Computed values

r2SCAN meta-GGA gives Zr3Ti3Sn2Si (P-62m) a lattice constant a of 7.288 Å, a lattice constant c of 3.876 Å, a density of 6.359 g/cm³ and a mean distance to the nearest neighbour of 2.721 Å.
r2SCAN meta-GGA predicts that As substituting for O (site 3 of 4) in Bi2Al4O9 (Pbam) (1 in 18) has a lattice constant a of 8.181 Å, a lattice constant b of 8.088 Å, a lattice constant c of 5.805 Å, a mean distance from the doped site to its 3 nearest neighbours of 2.480 Å and a change in volume per atom of 7.093 %.